Q: What does r2SCAN with HSE06 band edges give for a terbium substitutional on barium in norsethite barium magnesium carbonate (#167) (remark: further charges may be stable)?
A: The number of unpaired non-4f electrons (q = +1) is 0.00, the number of unpaired non-4f electrons (q = -1) is 0.00, the number of unpaired non-4f electrons (q = -2) is 1 and the number of unpaired non-4f electrons (q = -3) is 0.00.

Q: What does r2SCAN with HSE06 band edges give for Tm on Mg's site in Mg2SnS4 (Pnma) (site 4c at 0.23 0.25 0.5) (remark: further charges may be stable)?
A: The number of unpaired non-4f electrons (q = +1) is 0.00 and the number of unpaired non-4f electrons (q = 0) is 1.